First-principles data

r²SCAN predicts that CuNb4P (space group P4/mcc, No. 124) has a formation energy of -0.40 eV per atom.